lithium calcium borate (P6<sub>3</sub>/m)
functional: a learned potential, which relaxed it where DFT didn't
relaxed volume (MLIP only): 11.31 A^3/atom
E<sub>form</sub> (relaxed and evaluated with an ML potential): -2.954 eV atom⁻¹
energy above hull (E<sub>hull</sub>) from relaxation with only a machine learning interatomic potential: 32 meV atom⁻¹

ScZrCoSi<sub>2</sub> (C2/m)
functional: r²SCAN
crystallographic density D<sub>x</sub>: 5.19 g/cc
crystal binding energy relative to isolated atoms: 5.59 eV atom⁻¹
electronic density of states at the Fermi level N(E<sub>F</sub>): 0.554 per eV per atom

Cs2KCrF5 (I4/mmm)
functional: r2SCAN+U+rVV10
crystallographic density D<sub>x</sub>: 4.22 g/cc
energy above the convex hull of competing phases: 83 meV atom⁻¹

W<sub>2</sub>OsB<sub>2</sub> (Pnnm)
functional: r²SCAN
magnetic moment: 0.00 μB per atom

Be (P63/mmc)
functional: GGA-PBEsol
remark: without LO-TO splitting
top zone-centre optical mode: 705 cm⁻¹

cesium hydride (P6<sub>3</sub>/mmc)
functional: r2SCAN+rVV10
magnetic moment: 0.00 μB per atom

SiHMeCl(NHMe), 150 °C
functional: B3LYP-D3(BJ)
reaction energy on oxide: -0.60 eV

NaZnGe (P4/nmm)
functional: PET-OMat-S (machine-learned potential)
compression modulus: 34 GPa